[r2SCAN meta-GGA] BaCaAuAs2 in Cmc21, no. 36, no spin: density = 6.45 g/cm3, atomization energy per atom = 3.61 eV per atom, density of states at the Fermi energy = 0.615 per eV per atom